Simulation summary

Crystal; Space group; Theory; Remark; Ratio of bulk to shear moduli (K/G); Longitudinal sound velocity [km/s]; Sound velocity vT (shear mode) [km/s]; Mean sound velocity vm [km/s]; Debye temperature (ΘD) [K]; Minimum lattice thermal conductivity [W/m-K]
Ca2Rh4Sn3Ge; P-4m2, no. 115; DFT-r2SCAN; metallic, and in good metals electrons carry most of the heat; 4.55; 4.35; 1.80; 2.03; 221; 0.59
La2MgIr2; Immm, no. 71; DFT-r2SCAN; metallic, and in good metals electrons carry most of the heat; 5.09; 3.45; 1.36; 1.54; 161; 0.42